Calculations on MgZn₂Al₃Sb₃Te₃ (Cm) with PBEsol+D3(BJ) (remark: doubtful: it includes the strain energy of another functional's geometry) yield an energy of mixing from ZnAlSbTe and MgAlSbTe in the R3m structure of 1.823 meV/atom.